crystal, symmetry, case, theory, remark, result
C10H16Li4N2O10, P-1, -, r2SCAN and r2SCAN+rVV10, -, ion-clamped dielectric constant 2.48; ionic dielectric constant 1.79; refractive index (RI) 1.57; birefringence δ 0.100; sub-gap reflectivity R 0.050; electronic polarizability αe 27.5 Å³ per formula unit
La₄Cu₆MgS₁₀, No. 2, -, DFT-r2SCAN, -, ion-clamped dielectric constant 8.13; ionic dielectric constant 10.2; refractive index (RI) 2.85; birefringence δ 0.095; sub-gap reflectivity R 0.231; electronic polarizability αe 68.5 Å³ per formula unit
Tl₂MnSnTe₄, No. 121, -, r2SCAN+rVV10 and PBEsol+U, -, ion-clamped dielectric constant 13.9; ionic dielectric constant 16.9; refractive index (RI) 3.73; birefringence δ 0.100; sub-gap reflectivity R 0.333; electronic polarizability αe 49.7 Å³ per formula unit
rutile zinc fluoride, No. 136, r2SCAN-optimized structure, DFT-HSE06, on the structure from r²SCAN, ion-clamped dielectric constant 2.30